First-principles data

formula; space group; method; result
Cs6OBr3; R-3c; r2SCAN+rVV10; "energy above hull 15 meV/atom; cohesive energy 2.79 eV/atom; density 3.88 g/cm³"
TlInF3; I4/mmm; DFT (r2SCAN); "electrons per atom (filled shells, In 5p) 0.8; band centre from the valence band top (filled shells, In 5p) -3.32 eV; electrons per atom (filled shells, F 2p) 5.6; band centre from the valence band top (filled shells, F 2p) -3.82 eV"